DFT-r2SCAN run on TaVB2 [Amm2] finished: convex hull distance ΔE_hull = 30 meV per atom, cohesion energy = 7.12 eV per atom, Fermi-level density of states = 0.25 per eV per atom, unenhanced Sommerfeld coefficient γ = 2.36 mJ/(mol K²), ρ = 10.35 g/cm^3, formation energy with SOC = -0.872 eV per atom
DFT-r2SCAN run on orthorhombic BiMoO4 [Cmcm, no. 63] finished: convex hull distance ΔE_hull = 8 meV per atom, cohesion energy = 5.04 eV per atom, Fermi-level density of states = 0.19 per eV per atom, unenhanced Sommerfeld coefficient γ = 2.76 mJ/(mol K²), ρ = 7.54 g/cm^3, formation energy with SOC = -1.751 eV per atom
r²SCAN+rVV10 run on orthorhombic Ru2BrCl5 [Pmmn, no. 59] finished: convex hull distance ΔE_hull = 9 meV per atom, cohesion energy = 3.42 eV per atom, Fermi-level density of states = 0.58 per eV per atom, unenhanced Sommerfeld coefficient γ = 10.88 mJ/(mol K²), ρ = 4.15 g/cm^3
DFT-r2SCAN run on RbSr4(BO3)3 [Ama2] finished: vibrational entropy S_vib at T = 50 K = 29 J/(mol K), vibrational entropy S_vib at T = 100 K = 105 J/(mol K), vibrational entropy S_vib at T = 200 K = 248 J/(mol K), vibrational entropy S_vib at T = 298 K = 359 J/(mol K), vibrational entropy S_vib at T = 600 K = 597 J/(mol K), vibrational entropy S_vib at T = 1000 K = 796 J/(mol K)
PBEsol+DMFT run on trigonal PdNi2 [P-3m1, no. 164], (0001) in-plane biaxial strain of +1.5%, no out-of-plane cell relaxation finished: coefficient of the T-linear term in the electronic heat capacity = 86.10 mJ/(mol K²)
PBEsol+DMFT run on cubic rhodium (Rh) [Fm-3m, no. 225], (110)-plane biaxial strain: -1% finished: coefficient of the T-linear term in the electronic heat capacity = 3.599 mJ/(mol K²) [expt.: unstrained Rh (fcc, Fm-3m): Sommerfeld coefficient 4.7 mJ/(mol K²)]
PBEsol+DMFT run on orthorhombic PdSn3P4 [Fmm2, no. 42] finished: coefficient of the T-linear term in the electronic heat capacity = 0.656 mJ/(mol K²)
r²SCAN+rVV10 run on amorphous Zn65Al14Si13Sn8 oxide (remark: a learned potential made the glass) finished: S_vib at T = 300 K = 2.43 k_B per atom, energy of zero-point motion = 71.5 meV per atom
r²SCAN+rVV10 run on amorphous Ga50Zn27In23 oxide (remark: a learned potential made the glass) finished: S_vib at T = 300 K = 2.55 k_B per atom, energy of zero-point motion = 65.2 meV per atom
DFT-r2SCAN run on gamma-zinc phosphate (Zn3(PO4)2) [P2_1/c, no. 14] finished: vibrational entropy S_vib at T = 50 K = 21 J/(mol K), vibrational entropy S_vib at T = 100 K = 70 J/(mol K), vibrational entropy S_vib at T = 200 K = 165 J/(mol K), vibrational entropy S_vib at T = 298 K = 244 J/(mol K), vibrational entropy S_vib at T = 600 K = 422 J/(mol K), vibrational entropy S_vib at T = 1000 K = 575 J/(mol K) [expt.: Zn3(PO4)2 (phase not stated): standard entropy 237 J/(mol K) (298 K)]
DFT-r2SCAN run on tetragonal ditantalum silicide (Ta2Si) [I4/mcm, no. 140] finished: isochoric molar heat capacity at 50 K = 18.0 J/(mol K), isochoric molar heat capacity at 100 K = 39.9 J/(mol K), isochoric molar heat capacity at 200 K = 59.4 J/(mol K), isochoric molar heat capacity at 298 K = 66.6 J/(mol K), isochoric molar heat capacity at 600 K = 72.6 J/(mol K), isochoric molar heat capacity at 1000 K = 74.1 J/(mol K)
DFT-r2SCAN run on PdPtCuSb [F-43m] finished: convex hull distance ΔE_hull = 117 meV per atom, cohesion energy = 4.29 eV per atom, Fermi-level density of states = 0.40 per eV per atom, unenhanced Sommerfeld coefficient γ = 3.80 mJ/(mol K²), ρ = 12.73 g/cm^3, formation energy with SOC = -0.208 eV per atom
DFT-r2SCAN run on cubic TiRhPtCu [F-43m, no. 216] finished: convex hull distance ΔE_hull = 24 meV per atom, cohesion energy = 5.61 eV per atom, Fermi-level density of states = 0.28 per eV per atom, unenhanced Sommerfeld coefficient γ = 2.68 mJ/(mol K²), ρ = 12.24 g/cm^3, formation energy with SOC = -0.677 eV per atom
PBEsol+DMFT run on tetragonal Mg2PdNi [P4/mmm, no. 123] finished: coefficient of the T-linear term in the electronic heat capacity = 3.456 mJ/(mol K²)
PBEsol+DMFT run on monoclinic CoNi2Cu5 [C2/m, no. 12] finished: coefficient of the T-linear term in the electronic heat capacity = 65.840 mJ/(mol K²)
DFT-r2SCAN run on monoclinic Cu3Se2Cl [Cc, no. 9] finished: convex hull distance ΔE_hull = 23 meV per atom, cohesion energy = 3.33 eV per atom, Fermi-level density of states = 0.64 per eV per atom, unenhanced Sommerfeld coefficient γ = 9.06 mJ/(mol K²), ρ = 5.27 g/cm^3
DFT-r2SCAN run on tetragonal ZrAuGe2 [P4/nmm, no. 129] finished: convex hull distance ΔE_hull = 67 meV per atom, cohesion energy = 4.65 eV per atom, Fermi-level density of states = 0.39 per eV per atom, unenhanced Sommerfeld coefficient γ = 3.72 mJ/(mol K²), ρ = 9.92 g/cm^3, formation energy with SOC = -0.438 eV per atom
DFT-r2SCAN run on monoclinic Ca2ScVO6 [P2_1/c, no. 14] finished: isochoric molar heat capacity at 50 K = 22 J/(mol K), isochoric molar heat capacity at 100 K = 76 J/(mol K), isochoric molar heat capacity at 200 K = 156 J/(mol K), isochoric molar heat capacity at 298 K = 196 J/(mol K), isochoric molar heat capacity at 600 K = 233 J/(mol K), isochoric molar heat capacity at 1000 K = 243 J/(mol K)
DFT-r2SCAN run on monoclinic strontium yttrium ruthenate (Sr2YRuO6) [P2_1/c, no. 14] finished: isochoric molar heat capacity at 50 K = 38 J/(mol K), isochoric molar heat capacity at 100 K = 96 J/(mol K), isochoric molar heat capacity at 200 K = 168 J/(mol K), isochoric molar heat capacity at 298 K = 203 J/(mol K), isochoric molar heat capacity at 600 K = 235 J/(mol K), isochoric molar heat capacity at 1000 K = 244 J/(mol K)
r²SCAN+rVV10 run on rhombohedral BaSrIrCu [R3m, no. 160] finished: convex hull distance ΔE_hull = 27 meV per atom, cohesion energy = 4.13 eV per atom, Fermi-level density of states = 0.39 per eV per atom, unenhanced Sommerfeld coefficient γ = 3.64 mJ/(mol K²), ρ = 6.18 g/cm^3, formation energy with SOC = -0.139 eV per atom
PBEsol+DMFT run on tetragonal Cu2AuGaSe4 [I-42m, no. 121], (100)-plane biaxial strain: -2% finished: coefficient of the T-linear term in the electronic heat capacity = 12.184 mJ/(mol K²)
DFT-r2SCAN run on NiAl3 with bismuth occupying 2 out of 24 aluminum sites (remark: it fails the test of stability) finished: volume change relative to the constituent elements = -4.57 %, formation enthalpy = -0.307 eV/atom, E(compound) − E(competing phases) = 0.10 eV/atom
DFT-r2SCAN run on Na3GaF6 [P21/c] finished: vibrational entropy S_vib at T = 50 K = 19 J/(mol K), vibrational entropy S_vib at T = 100 K = 70 J/(mol K), vibrational entropy S_vib at T = 200 K = 173 J/(mol K), vibrational entropy S_vib at T = 298 K = 253 J/(mol K), vibrational entropy S_vib at T = 600 K = 414 J/(mol K), vibrational entropy S_vib at T = 1000 K = 538 J/(mol K)
DFT-r2SCAN run on monoclinic Y4Ni2Ge4Bi [C2/m, no. 12] finished: convex hull distance ΔE_hull = 66 meV per atom, cohesion energy = 4.78 eV per atom, Fermi-level density of states = 0.35 per eV per atom, unenhanced Sommerfeld coefficient γ = 9.1 mJ/(mol K²), ρ = 7.18 g/cm^3, formation energy with SOC = -0.812 eV per atom
r²SCAN+U run on cubic Ba2CaFeO6 [Fm-3m, no. 225] finished: isochoric molar heat capacity at 50 K = 43 J/(mol K), isochoric molar heat capacity at 100 K = 103 J/(mol K), isochoric molar heat capacity at 200 K = 176 J/(mol K), isochoric molar heat capacity at 298 K = 208 J/(mol K), isochoric molar heat capacity at 600 K = 238 J/(mol K), isochoric molar heat capacity at 1000 K = 245 J/(mol K)
DFT-r2SCAN run on CsCl-type CaPd finished: vibrational entropy S_vib at T = 50 K = 14.8 J/(mol K), vibrational entropy S_vib at T = 100 K = 36.4 J/(mol K), vibrational entropy S_vib at T = 200 K = 66.0 J/(mol K), vibrational entropy S_vib at T = 298 K = 85.0 J/(mol K), vibrational entropy S_vib at T = 600 K = 119.2 J/(mol K), vibrational entropy S_vib at T = 1000 K = 144.6 J/(mol K)
DFT-r2SCAN run on double perovskite Ca2InNbO6 finished: vibrational entropy S_vib at T = 50 K = 10 J/(mol K), vibrational entropy S_vib at T = 100 K = 46 J/(mol K), vibrational entropy S_vib at T = 200 K = 131 J/(mol K), vibrational entropy S_vib at T = 298 K = 203 J/(mol K), vibrational entropy S_vib at T = 600 K = 356 J/(mol K), vibrational entropy S_vib at T = 1000 K = 479 J/(mol K)
DFT-r2SCAN run on tetragonal LaIrPtSi2 [P4/nmm, no. 129] finished: convex hull distance ΔE_hull = 0.0 meV per atom, cohesion energy = 6.40 eV per atom, Fermi-level density of states = 0.31 per eV per atom, unenhanced Sommerfeld coefficient γ = 3.65 mJ/(mol K²), ρ = 10.83 g/cm^3, formation energy with SOC = -1.179 eV per atom
DFT-r2SCAN run on Au4Al with zinc occupying 3 out of 16 gold sites finished: volume change relative to the constituent elements = -1.37 %, formation enthalpy = -0.253 eV/atom, E(compound) − E(competing phases) = 0.012 eV/atom
r²SCAN, harmonic, at constant volume run on rhombohedral Ta2Al4C5 [R-3m, no. 166] finished: lattice specific heat at 298 K in the harmonic approximation (r2SCAN) = 186 J/(mol K)
a learned potential, harmonic, at constant volume, on a structure that the potential relaxed and DFT didn't run on hexagonal ZnTi3N2 [P6_3/mmc, no. 194], element: Zn, at: M finished: lattice specific heat Cv at 298 K (harmonic phonons, ML potential) = 116.4 J/(mol K)
PBEsol+DMFT run on cubic CrCo3S4 [P-43m, no. 215] finished: coefficient of the T-linear term in the electronic heat capacity = 21.608 mJ/(mol K²)